Computed values

formula & space group & method & remark & result \\
\hline
Ni₇PdSi₈ & P1̄, No. 2 & r2SCAN, harmonic, at constant volume & - & harmonic heat capacity at 298 K by r2SCAN 349 J/(mol K) \\
Ti₂GeN & P6₃/mmc, No. 194 & PBEsol+DMFT & - & electronic heat capacity coefficient γ 5.776 mJ/(mol K²) \\
RbFe₂S₃ & Cmcm, No. 63 & r2SCAN meta-GGA & - & vibrational entropy (50 K) 31.8 J/(mol K); vibrational entropy (100 K) 77.4 J/(mol K); vibrational entropy (200 K) 150.0 J/(mol K); vibrational entropy (298 K) 202.2 J/(mol K); vibrational entropy (600 K) 301.2 J/(mol K); vibrational entropy (1000 K) 376.2 J/(mol K) \\
MgNi₃Rh₃P₄ & P6̄m2, No. 187 & r2SCAN meta-GGA & - & energy above hull 34 meV/atom; cohesive energy 4.83 eV/atom; states at Fermi level 0.39 per eV per atom; unenhanced Sommerfeld coefficient 10.2 mJ/(mol K²); density 7.49 g/cm³ \\
ZrTiMnRu & F4̄3m, No. 216 & PBEsol+DMFT & - & electronic heat capacity coefficient γ 15.248 mJ/(mol K²) \\
CsH2PO3 & P21/c & r2SCAN meta-GGA & - & isochoric heat capacity (50 K) 43.4 J/(mol K); isochoric heat capacity (100 K) 64.4 J/(mol K); isochoric heat capacity (200 K) 84.0 J/(mol K); isochoric heat capacity (298 K) 100.1 J/(mol K); isochoric heat capacity (600 K) 133.7 J/(mol K); isochoric heat capacity (1000 K) 152.6 J/(mol K) \\
CsFe₂S₃ & Cmcm, No. 63 & r2SCAN+rVV10 & - & isochoric heat capacity (50 K) 46.2 J/(mol K); isochoric heat capacity (100 K) 84.0 J/(mol K); isochoric heat capacity (200 K) 121.8 J/(mol K); isochoric heat capacity (298 K) 135.6 J/(mol K); isochoric heat capacity (600 K) 145.8 J/(mol K); isochoric heat capacity (1000 K) 148.2 J/(mol K) \\
Y₃Ni₄ & Immm, No. 71 & r2SCAN meta-GGA & - & energy above hull 8 meV/atom; cohesive energy 4.79 eV/atom; states at Fermi level 0.74 per eV per atom; unenhanced Sommerfeld coefficient 12.18 mJ/(mol K²); density 6.33 g/cm³ \\
non-crystalline Co₄₂Fe₂₇Ni₁₃Ta₁₈ & - & r2SCAN meta-GGA & a learned potential made the glass & vibrational entropy at 300 K 3.80 k_B per atom; zero-point energy 34.0 meV/atom \\
Y₃CSe₂ & Immm, No. 71 & r2SCAN meta-GGA & - & energy above hull 47 meV/atom; cohesive energy 5.77 eV/atom; states at Fermi level 0.28 per eV per atom; unenhanced Sommerfeld coefficient 3.96 mJ/(mol K²); density 5.62 g/cm³ \\
non-crystalline Hf-Al-La-Zr-O (cation ratio Hf:Al:La:Zr = 46:26:15:13) & - & r2SCAN+rVV10 & a learned potential made the glass & vibrational entropy at 300 K 2.31 k_B per atom; zero-point energy 70.6 meV/atom \\
NiPtAu₂ & P4mm, No. 99 & r2SCAN meta-GGA & - & energy above hull 69 meV/atom; cohesive energy 4.29 eV/atom; states at Fermi level 0.70 per eV per atom; unenhanced Sommerfeld coefficient 6.56 mJ/(mol K²); density 17.57 g/cm³; formation energy with spin-orbit coupling 0.000 eV/atom \\
ZrMoN & P4/nmm & r2SCAN, quasi-harmonic to first order, at constant pressure, with the electrons' part, if any & - & heat capacity at constant pressure at 300 K by r2SCAN 63.6 J/(mol K) \\
Ta2Te & P4/nmm & r2SCAN+rVV10 & - & isochoric heat capacity (50 K) 30.0 J/(mol K); isochoric heat capacity (100 K) 56.7 J/(mol K); isochoric heat capacity (200 K) 69.6 J/(mol K); isochoric heat capacity (298 K) 72.3 J/(mol K); isochoric heat capacity (600 K) 74.1 J/(mol K); isochoric heat capacity (1000 K) 74.7 J/(mol K) \\
ZrFeIrAl & F4̄3m, No. 216 & r2SCAN meta-GGA & - & vibrational entropy (50 K) 5.6 J/(mol K); vibrational entropy (100 K) 27.2 J/(mol K); vibrational entropy (200 K) 73.2 J/(mol K); vibrational entropy (298 K) 107.6 J/(mol K); vibrational entropy (600 K) 174.0 J/(mol K); vibrational entropy (1000 K) 224.0 J/(mol K) \\
YAu₆Ga & C2/m, No. 12 & r2SCAN meta-GGA & - & energy above hull 54 meV/atom; cohesive energy 3.83 eV/atom; states at Fermi level 0.28 per eV per atom; unenhanced Sommerfeld coefficient 5.28 mJ/(mol K²); density 15.05 g/cm³; formation energy with spin-orbit coupling -0.397 eV/atom \\